V_Si in SrSi6N8 in Imm2 (Wyckoff position 4d (0, 0.37, 0.49)) was studied in r2SCAN with HSE06 band edges, where its number of unpaired electrons per defect of charge +2 equals 0.00, its number of unpaired electrons per defect of charge +1 equals 1, its number of unpaired electrons per defect of charge 0 equals 2, its number of unpaired electrons per defect of charge -1 equals 1, its number of unpaired electrons per defect of charge -2 equals 0.00 and its number of unpaired electrons per defect of charge -3 equals 1.
Zr_Hf (14-fold site) in Hf4O in C2/c (on 1 of 24 sublattice sites) was studied in PBEsol, where its substitutional energy equals -0.06 eV.
P63mc InN (10-10) on P4/nmm BiOBr (001) was studied in r2SCAN+rVV10, where its work per unit area to separate the interface into two free surfaces equals 0.33 J/m², its shortest film–substrate distance equals 3.09 Å and its interface dipole Δ equals 0.39 eV.
Within r2SCAN+rVV10, C18H30CoN8O10 in P-1 is found to have an E_above_hull of 156 meV/atom, a cohesive energy of 4.62 eV/atom and a D_calc of 1.66 g/cm3.
Fm-3m Pt(111) on P-3m1 Ba3MgNb2O9(0001) was studied in r2SCAN+rVV10 with HSE06 band edges (remark: this method failed a lab check: a barrier's change between two metals on one substrate), where its n-SBH equals 1.71 eV and its p-SBH equals 2.55 eV.
P213 RuSi (100) on P3221 SiO2 (10-11), coincidence cell 4 was studied in r2SCAN+rVV10, where its shortest film–substrate distance equals 1.70 Å.
Within r2SCAN+U, Li4MnSiO6 in C2 is found to have a Bader partial charge averaged over Li sites of 0.90 e, a Bader partial charge averaged over Mn sites of 1.98 e, a Bader partial charge averaged over Si sites of 3.31 e and a Bader partial charge averaged over O sites of -1.48 e.
ordered SrIn1.5Ga2.5 in P-4m2 was studied in r2SCAN, where its resistivity–mean free path product along the worst axis equals 78.9 ×10⁻¹⁶ Ω m².
Hg2PdCu3 in P-3m1 was studied in PET-OMat-S (machine-learned potential), where its isotropic aggregate V_S equals 1.084 km s⁻¹ and its Debye temperature from elastic constants equals 147.1 K.
Ti2AsSe2 in R-3m was studied in r2SCAN+rVV10, where its As quadrupolar coupling constant C_Q (absolute value) equals 23.0 MHz, its highest pure quadrupole resonance frequency of arsenic equals 11.5 MHz, its electric field gradient V_zz at Se equals -2.31 ×10²¹ V/m² and its Se-site field-gradient asymmetry parameter equals 0.00.
Within r2SCAN, Ba2ZnUO6 in Fm-3m is found to have a C11 of 172 GPa, a C12 of 97.8 GPa and a C44 of 62.2 GPa.
ZnMnTi2O6 in R3 was studied in r2SCAN+U, where its D_calc equals 4.88 g/cm3 and its energy relative to the most stable decomposition products equals 9 meV/atom.
Within r2SCAN+U, MgZnNiF6 in P-31c is found to have a conduction-band effective mass parallel to the ab plane of 34 m0.
Within r2SCAN, CaCuAl2 in Cmcm is found to have a Bader partial charge averaged over Ca sites of 1.34 e, a Bader partial charge averaged over Cu sites of -2.47 e and a Bader partial charge averaged over Al sites of 0.57 e.
Within r2SCAN, ordered In0.4Ga0.2Al0.4As in I-4m2 (with the lattice vectors of In2GaAl2Sb5) is found to have an isotropic shear modulus μ (Hill approximation) of 25.97 GPa, a VRH-averaged elastic modulus E of 51.77 GPa, a C11 of 53.19 GPa, a C12 of -3.80 GPa, a C13 of 1.89 GPa and a C33 of 47.91 GPa.
As2TeS2 in Pnn2 was studied in r2SCAN, where its K_0 equals 13 GPa.
Within r2SCAN, TiW3 in Immm is found to have an electric field gradient V_zz at Ti of -0.81 ×10²¹ V/m², a Ti-site field-gradient asymmetry parameter of 0.53, a Ti quadrupolar coupling constant C_Q (absolute value) of 4.83 MHz and a highest pure quadrupole resonance frequency of titanium of 1.01 MHz.
Within r2SCAN+U, MgCrV(PO4)2(OH)2 in P-1 is found to have a calculated direct gap E_g^dir of 1.61 eV.
Within r2SCAN, CaMgZn2Ga2 in P-3m1 is found to have a Mg quadrupolar coupling constant C_Q (absolute value) of 0.665 MHz, a highest pure quadrupole resonance frequency of magnesium of 0.200 MHz, an electric field gradient V_zz at Zn of 5.89 ×10²¹ V/m², a Zn-site field-gradient asymmetry parameter of 0.00, a Zn quadrupolar coupling constant C_Q (absolute value) of 17.4 MHz and a highest pure quadrupole resonance frequency of zinc of 5.22 MHz.
Within r2SCAN+rVV10, L-antimony(III) oxide fluoride (T = 300 K) is found to have a lattice heat conductivity of 3.0 W/m-K, an isotopically pure lattice thermal conductivity of 3.0 W/m-K, a lattice thermal conductivity at a crystallite size of 100 nm of 2.6 W/m-K, a lattice thermal diffusivity of 1.4 mm²/s, a ρc_v of 2.13 MJ/(m³ K) and a heat-capacity-weighted mean anharmonic linewidth relative to frequency (%) of 4.0.
TlFeBr4 in Pnna was studied in LDA (remark: not the ground state), where its largest local magnetic moment (spin contribution) equals 3.557 μB.
Within PBEsol, NbRh in Pmma is found to have a Debye temperature from elastic constants of 372.9 K.
Ni2GaSeS2 in P1 (at 600 K) was studied in r2SCAN, where its median mean free path of heat-carrying phonons equals 14 nm, its median group velocity of heat-carrying phonons equals 2.5 km s⁻¹ and its median relaxation time of heat-carrying phonons equals 5.6 ps.
dimanganese boride in I4/mcm (under uniaxial strain of +3% in the [100] direction) was studied in LDA, where its DOS near E_F (about ±0.2 eV) equals 0.803 states/eV per atom.